DFT results

HSE06 with spin–orbit coupling gives AgCuHgSiSe₄ [I4̄, no. 82] an intrinsic thermopower at 600 K with a scattering rate proportional to the density of states of -662 μV/K and an intrinsic thermopower at 900 K with a scattering rate proportional to the density of states of -424 μV/K.
r²SCAN with spin–orbit coupling gives beta-As₂Te₃ (remark: The undoped crystal's own electrons and holes change the coefficient by 10 μV/K or more up to 10¹⁸ per cm³ at 300 K, up to 10¹⁹ at 600 K and up to 10²⁰ at 900 K, and the second set's often at heavier doping and lower temperature too. Those values, of which some even have their sign reversed, hang on the gap, and on giving electrons and holes the same relaxation time. r2SCAN usually makes a gap too narrow. HSE06 gives these bands a gap of 0.38 eV) an intrinsic thermopower at 300 K with a scattering rate proportional to the density of states of -278 μV/K, an intrinsic thermopower at 600 K with a scattering rate proportional to the density of states of -128 μV/K and an intrinsic thermopower at 900 K with a scattering rate proportional to the density of states of -84 μV/K.
HSE06 with spin–orbit coupling predicts that CuCo₄GaS₈ [F4̄3m, no. 216] has an intrinsic thermopower at 900 K with a scattering rate proportional to the density of states of -162 μV/K.
HSE06 with spin–orbit coupling gives LiBaGe2 [Pnma] an intrinsic thermopower at 300 K with a scattering rate proportional to the density of states of 15 μV/K, an intrinsic thermopower at 600 K with a scattering rate proportional to the density of states of 20 μV/K and an intrinsic thermopower at 900 K with a scattering rate proportional to the density of states of 20 μV/K.